Computed values

compound & space group & functional & relative increase in magnetic moments upon 1% volume expansion [%] \\
\hline
Mn6Ga2C (manganese gallium carbide) & P4/mmm & r²SCAN & 0.77 \\